Computed values

We ran Stillinger-Weber (force field) on SeTe<sub>4</sub>Zn<sub>5</sub> in Imm2 and found that its conventional cell volume is 544.0 Å³ and its number of formula units Z is 2.
We ran r2SCAN+rVV10 on MgS<sub>2</sub>Zn in Pna2<sub>1</sub> and found that its conventional cell volume (16 atoms) is 334.7 Å³.
When Lu2NbRu2Ir in P4/mmm is calculated with PBEsol, the conventional cell volume is 102.7 Å³, the number of formula units Z is 1 and the volume per atom is 17.11 Å³.
When K (potassium) in Im-3m is calculated with PET-OMat-S (machine-learned potential), the conventional cell volume is 145.7 Å³, the number of atoms in the cell is 2 and the volume per atom is 72.87 Å³.
We ran HSE06+D3 on O<sub>4</sub>SnTh in P2/c and found that its conventional cell volume (12 atoms) is 159.4 Å³.
We ran PET-MAD-S 1.6 (machine-learned potential) on Al<sub>3</sub>C<sub>2</sub>P<sub>2</sub>V in P-3m1 and found that its conventional cell volume (Z = 2) is 188.2 Å³ and its volume per atom is 11.76 Å³.
When InIrO<sub>4</sub> in I4<sub>1</sub>md is calculated with r²SCAN, the conventional cell volume (24 atoms) is 284.1 Å³ and the volume per atom is 11.84 Å³.
When Br<sub>5</sub>MnNa in P-1 is calculated with r2SCAN+U+rVV10, the conventional cell volume is 385.4 Å³ and the number of atoms in the cell is 14.
When GeTiZn in I4/mmm is calculated with r²SCAN, the conventional cell volume (12 atoms) is 185.0 Å³ and the volume per atom is 15.42 Å³.
We ran PBEsol on CuAu-ordered GaInSb<sub>2</sub> and found that its conventional cell volume (4 atoms) is 126.2 Å³.
When Ir<sub>2</sub>Pt in Immm is calculated with LDA, the conventional cell volume (6 atoms) is 84.39 Å³.
When HgS<sub>2</sub>Zn in P3m1 is calculated with PBEsol, the conventional cell volume is 88.82 Å³ and the number of formula units Z is 1.
When AsBIn<sub>2</sub>Sb<sub>2</sub> in I-4m2 is calculated with PET-OMat-S (machine-learned potential), the conventional cell volume is 331.2 Å³ and the number of atoms in the cell is 12.
When SrSnS3 in Pnma is calculated with PBE+D3(BJ), the conventional cell volume (20 atoms) is 454.3 Å³.
We ran SevenNet-l3i5 (machine-learned potential) on Tm2Si2O7 in C2/m (remark: not the ground state) and found that its conventional cell volume (22 atoms) is 284.5 Å³.
When Li<sub>2</sub>Na<sub>2</sub>O<sub>4</sub>Ta in C2/m is calculated with r²SCAN, the conventional cell volume (18 atoms) is 210.6 Å³.
We ran r²SCAN on GeHf<sub>4</sub>P<sub>7</sub> in Pm and found that its conventional cell volume (12 atoms) is 199.3 Å³.
We ran BLYP on Cu4TiS4 in I-42m and found that its conventional cell volume is 339.6 Å³ and its number of formula units Z is 2.
We ran r²SCAN on CsRbAgBi in P21/m and found that its conventional cell volume (8 atoms) is 336.1 Å³ and its volume per atom is 42.02 Å³.
When MgMnRh<sub>2</sub> in P4/mmm is calculated with r²SCAN, the conventional cell volume is 57.12 Å³ and the number of atoms in the cell is 4.
We ran r2SCAN+rVV10 on CdMg3S3Se in R3m and found that its conventional cell volume (hexagonal axes) is 575.6 Å³ and its number of formula units Z is 3.
We ran PET-OMAD-S (machine-learned potential) on Ga<sub>2</sub>PbSe<sub>2</sub>Te<sub>2</sub> in Cccm and found that its conventional cell volume is 796.6 Å³ and its number of formula units Z is 4.
When B2 OsZr is calculated with r²SCAN, the conventional cell volume is 35.06 Å³ and the number of atoms in the cell is 2.
We ran r²SCAN on BeMgNaScSe<sub>5</sub>Zn in P1 and found that its conventional cell volume (40 atoms) is 856.0 Å³ and its volume per atom is 21.40 Å³.
We ran PET-OMat-S (machine-learned potential) on Ca<sub>2</sub>MnO<sub>6</sub>V in P4/mmm and found that its conventional cell volume (10 atoms) is 112.6 Å³ and its volume per atom is 11.26 Å³.
We ran r2SCAN+U+rVV10 on Cl<sub>8</sub>Fe<sub>2</sub>LiTl in C2/m and found that its conventional cell volume (Z = 2) is 637.4 Å³.
When Ge<sub>4</sub>S<sub>2</sub>SeTe in Pm is calculated with rev-vdW-DF2, the conventional cell volume is 189.5 Å³, the number of formula units Z is 1 and the volume per atom is 23.69 Å³.
When LaMnO<sub>7</sub>Si<sub>2</sub> in Cmme is calculated with PBE+U, the conventional cell volume (Z = 4) is 521.8 Å³.
When CdNi<sub>2</sub>Sm<sub>3</sub> in Fd-3m is calculated with PBE, the conventional cell volume is 2193 Å³ and the number of formula units Z is 16.
We ran PBE on HfSiO<sub>4</sub> (hafnium silicate) in Pmc2<sub>1</sub> and found that its conventional cell volume (12 atoms) is 244.1 Å³.
We ran r²SCAN on Cs2Au4Be in F-43m and found that its conventional cell volume is 788.2 Å³ and its number of formula units Z is 4.
We ran r²SCAN on InNi<sub>2</sub>O<sub>6</sub>Sb in R3 and found that its conventional cell volume (hexagonal axes) is 331.0 Å³, its number of atoms in the cell is 30 and its volume per atom is 11.03 Å³.